{"formula": "tetragonal CrCs3O8", "sg": "I-42m, #121", "xc": "LDA+U", "unit-cell volume (24 atoms) [Å³]": 396.0, "volume per atom [Å³]": 16.50}
{"formula": "tetragonal BaCuLa2S5", "sg": "I4/mcm, #140", "xc": "DFT (PBEsol)", "unit-cell volume (36 atoms) [Å³]": 817.4}
{"formula": "trigonal CuGaOTe", "sg": "P3m1, #156", "xc": "DFT (PBEsol)", "unit-cell volume (Z = 1) [Å³]": 72.55}
{"formula": "orthorhombic SiTa", "sg": "Cmmm, #65", "xc": "DFT (PBEsol)", "unit-cell volume (Z = 2) [Å³]": 61.57}
{"formula": "orthorhombic Gd2Ir3Si5", "sg": "Ibam, #72", "xc": "r2SCAN meta-GGA", "unit-cell volume [Å³]": 666.4, "number of formula units Z": 4}
{"formula": "hcp Lu", "xc": "vdW-DF2", "unit-cell volume [Å³]": 60.19, "number of atoms in the cell": 2}
{"formula": "Ag2Nb(S2)(P2S6)", "sg": "Pnma", "xc": "r2SCAN-L", "unit-cell volume [Å³]": 2256, "number of formula units Z": 8}
{"formula": "KBaBi", "sg": "P63/mmc", "xc": "r2SCAN+rVV10", "unit-cell volume (6 atoms) [Å³]": 239.9, "volume per atom [Å³]": 39.98}
{"formula": "tetragonal Al2CuIr", "sg": "P4/mmm, #123", "xc": "PET-OMAD-S (machine-learned potential)", "unit-cell volume (Z = 1) [Å³]": 52.54}
{"formula": "tetragonal As2La2MnS2Zn", "sg": "P-4m2, #115", "xc": "DFT (PBEsol)", "unit-cell volume [Å³]": 175.9, "number of formula units Z": 1, "volume per atom [Å³]": 21.99}
{"formula": "trigonal Al2Ga5InTe8", "sg": "P3m1, #156", "xc": "PBE+D3(BJ)", "unit-cell volume [Å³]": 490.6, "number of atoms in the cell": 16}
{"formula": "tetragonal O4Sn3Zn", "sg": "P4mm, #99", "xc": "optB88-vdW", "unit-cell volume (8 atoms) [Å³]": 145.2}
{"formula": "tetragonal AlPSe4", "sg": "I-4, #82", "xc": "PET-OMAD-S (machine-learned potential)", "unit-cell volume (Z = 2) [Å³]": 304.2}
{"formula": "tetragonal CuFeGa2Te6Tl2", "sg": "P-4m2, #115", "xc": "r2SCAN+rVV10", "unit-cell volume (12 atoms) [Å³]": 355.4}
{"formula": "rhombohedral AgRhS2", "sg": "R-3m, #166", "xc": "PET-OMat-S (machine-learned potential)", "unit-cell volume (hexagonal axes, Z = 3) [Å³]": 235.9, "volume per atom [Å³]": 19.66}
{"formula": "trigonal C2PbSi", "sg": "P3m1, #156", "xc": "r2SCAN+rVV10", "unit-cell volume (Z = 1) [Å³]": 55.88, "volume per atom [Å³]": 13.97}